| formula | space group | method | unit cell volume [Å³] | number of atoms in the cell |
|---|---|---|---|---|
| orthorhombic BeSiAsP | #24 | r2SCAN+rVV10 | 282.7 | 16 |